DFT results

We ran r2SCAN meta-GGA on Rb₂Al(IO₃)₆ (space group R3̄) and found that its resistivity times mean free path along worst axis is 218 ×10⁻¹⁶ Ω m² and its spin polarisation of current is -56 %.
We ran r2SCAN meta-GGA on Ca₅Cu₂In (space group I4/mcm) and found that its resistivity times mean free path along worst axis is 33.5 ×10⁻¹⁶ Ω m².
When Zr₃C₂As (space group P6₃/mmc) is calculated with r2SCAN meta-GGA, the resistivity times mean free path along worst axis is 53.2 ×10⁻¹⁶ Ω m².
When Zr2Au (space group I4/mmm) is calculated with r2SCAN meta-GGA, the resistivity times mean free path along worst axis is 21.6 ×10⁻¹⁶ Ω m².
We ran r2SCAN meta-GGA on ScRhPt₆ (space group P4/mmm) and found that its resistivity times mean free path along worst axis is 9.27 ×10⁻¹⁶ Ω m² and its spin polarisation of current is 7 %.
We ran r2SCAN meta-GGA on ScRhAl₂ (space group Cmcm) and found that its resistivity times mean free path along worst axis is 13.4 ×10⁻¹⁶ Ω m².
When TaMoPt₂ (space group P4/mmm) is calculated with r2SCAN meta-GGA, the resistivity times mean free path along worst axis is 10.2 ×10⁻¹⁶ Ω m².
When Sr2Rh4BiAs3 (space group P-4m2) is calculated with r2SCAN meta-GGA, the resistivity times mean free path along worst axis is 36.1 ×10⁻¹⁶ Ω m² and the spin polarisation of current is 10 %.
We ran r2SCAN meta-GGA on Ag3MnCr2Se6 (space group C2/m) and found that its resistivity times mean free path along worst axis is 76.0 ×10⁻¹⁶ Ω m² and its spin polarisation of current is 99 %.
We ran r2SCAN meta-GGA on Fe₅Ge₂ (space group C2/m) and found that its resistivity times mean free path along worst axis is 13.8 ×10⁻¹⁶ Ω m² and its spin polarisation of current is 58 %.
We ran r2SCAN meta-GGA on NbPd5Zn (space group P4/mmm) and found that its resistivity times mean free path along worst axis is 40.3 ×10⁻¹⁶ Ω m².
When Au₆Ge₂Bi (space group C2/m) is calculated with r2SCAN meta-GGA, the resistivity times mean free path along worst axis is 14.3 ×10⁻¹⁶ Ω m².
We ran r2SCAN meta-GGA on Hf₄ZrMo (space group C2/m) and found that its resistivity times mean free path along worst axis is 18.2 ×10⁻¹⁶ Ω m².
When Au7GeBi2 (space group P-4m2) is calculated with r2SCAN meta-GGA, the resistivity times mean free path along worst axis is 36.2 ×10⁻¹⁶ Ω m².
We ran r2SCAN meta-GGA on ScTiZnAl (space group I-4m2) and found that its resistivity times mean free path along worst axis is 48.4 ×10⁻¹⁶ Ω m².
We ran r2SCAN meta-GGA on Ta₂Ru₅P (space group Pbam) and found that its resistivity times mean free path along worst axis is 30.3 ×10⁻¹⁶ Ω m².
When La₂NiCuBi₄ (space group P4̄m2) is calculated with r2SCAN+rVV10, the resistivity times mean free path along worst axis is 60.2 ×10⁻¹⁶ Ω m².
When Zr₃Cu₄Sn₂ (space group P6̄2m) is calculated with r2SCAN meta-GGA, the resistivity times mean free path along worst axis is 53.1 ×10⁻¹⁶ Ω m².
We ran r2SCAN meta-GGA on LiPt2Al (space group I4/mmm) and found that its resistivity times mean free path along worst axis is 16.3 ×10⁻¹⁶ Ω m².
We ran r2SCAN meta-GGA on MgPtGa (space group P63/mmc) and found that its resistivity times mean free path along worst axis is 12.4 ×10⁻¹⁶ Ω m².
When Zr₂Ru₁₂P₇ (space group P6̄) is calculated with r2SCAN meta-GGA, the resistivity times mean free path along worst axis is 221 ×10⁻¹⁶ Ω m².
We ran r2SCAN meta-GGA on Cr4ZnGaC2 (space group P-6m2) and found that its resistivity times mean free path along worst axis is 121 ×10⁻¹⁶ Ω m² and its spin polarisation of current is -9 %.
We ran r2SCAN meta-GGA on Ca₂Ag₂Al₃ (space group C2/m) and found that its resistivity times mean free path along worst axis is 19.3 ×10⁻¹⁶ Ω m².
We ran r2SCAN meta-GGA on Au₇In₂Bi (space group Cmmm) and found that its resistivity times mean free path along worst axis is 18.4 ×10⁻¹⁶ Ω m².
When Co₃IrSe₈ (space group C2/m) is calculated with r2SCAN+rVV10, the resistivity times mean free path along worst axis is 25.9 ×10⁻¹⁶ Ω m².
We ran r2SCAN meta-GGA on TiRuSi (space group Pnma) and found that its resistivity times mean free path along worst axis is 80.8 ×10⁻¹⁶ Ω m².
When Co₂CuSi₂ (space group P4/mbm) is calculated with r2SCAN meta-GGA, the resistivity times mean free path along worst axis is 22.4 ×10⁻¹⁶ Ω m².
We ran r2SCAN meta-GGA on Y2CoPt4Ga3 (space group P-4m2) and found that its resistivity times mean free path along worst axis is 53.7 ×10⁻¹⁶ Ω m².
When Y₄AgAl₃ (space group P4/mmm) is calculated with r2SCAN meta-GGA, the resistivity times mean free path along worst axis is 39.6 ×10⁻¹⁶ Ω m².
When Y₆ZnSe₃S₂ (space group C2/m) is calculated with r2SCAN meta-GGA, the resistivity times mean free path along worst axis is 32.5 ×10⁻¹⁶ Ω m².
We ran r2SCAN meta-GGA on LiRuO₂ (space group Pnnm) and found that its resistivity times mean free path along worst axis is 25.1 ×10⁻¹⁶ Ω m² and its spin polarisation of current is 3 %.
We ran r2SCAN meta-GGA on MgCu₄As₂ (space group P4₂/mnm) and found that its resistivity times mean free path along worst axis is 46.9 ×10⁻¹⁶ Ω m².